r2SCAN+SOC run on V₃Cr (space group R3̄m, no. 166) finished: MAE/V = 0.24 MJ/m³, MAE = 0.026 meV per magnetic atom
r²SCAN run on Ca₄N₂S (space group Cmcm, no. 63) finished: square root of the per-axis mean-square displacement (MSD) of Ca at 298 K = 0.088 Å, square root of the per-axis mean-square displacement (MSD) of N at 298 K = 0.093 Å, square root of the per-axis mean-square displacement (MSD) of S at 298 K = 0.095 Å
r²SCAN run on K₄Pa₃TaN₈ (space group R3̄m, no. 166) finished: average electron effective mass = 4.00 mₑ
r²SCAN run on Dy₆ZnTiO₁₂ (space group Cm, no. 8) finished: volume per atom = 13.3 Å^3/atom